Simulation summary

Crystal; Space group; Method; Result
Ba2BiNbO6; R-3; r2SCAN; "unit cell volume (hexagonal axes) 473.4 Å³; number of atoms in the cell 30"
In3Cu3Ni4; P2/m; MACE-MPA-0 (machine-learned potential); "cell volume 156.8 Å³; number of formula units Z 1"
TaBaO3; Pm-3m; PET-MAD-S 1.6 (machine-learned potential); unit cell volume (5 atoms) 68.23 Å³
SrSn2Te3; C2/m; r2SCAN; "unit cell volume (Z = 2) 413.5 Å³; volume per atom 34.45 Å³"
ordered Hf0.5Zr0.5Si; P4/mmm; PET-OMAD-S (machine-learned potential); "cell volume V 75.06 Å³; number of atoms in the cell 4"
Al2InY; P4/mmm; MACE-MPA-0 (machine-learned potential); "unit cell volume 85.06 Å³; number of formula units Z 1"
Cd2Fe3Ti4; I4/mmm; r2SCAN; "unit-cell volume 278.6 Å³; number of atoms in the cell 18"
TiNiCuAl; P-6m2; vdW-DF3-opt1; conventional cell volume (Z = 2) 106.5 Å³
TiCuGe; Pnma; r2SCAN; "unit cell volume 172.4 Å³; number of atoms in the cell 12"
calcium metavanadate (CaV2O6); C2/m; AM05; "conventional cell volume 255.3 Å³; number of formula units Z 2"
HfPbSi3O9; P-6c2; MACE-MPA-0 (machine-learned potential); "volume of the unit cell 396.5 Å³; number of formula units Z 2"
Zn2CuAg; R-3m; PBEsol; "volume of the conventional unit cell (hexagonal axes) 167.9 Å³; number of formula units Z 3"
V2CrMnSi; R3m; r2SCAN; "cell volume (hexagonal axes) 189.1 Å³; number of atoms in the cell 15"
RuBiO3; P4mm; CHGNet 0.3.0 (machine-learned potential); unit cell volume (Z = 1) 66.84 Å³
AuPt4Ba2Ge3; P-4m2; r2SCAN; "cell volume (10 atoms) 213.3 Å³; volume per atom 21.33 Å³"
WTiN; P3m1; r2SCAN; unit-cell volume (Z = 1) 36.43 Å³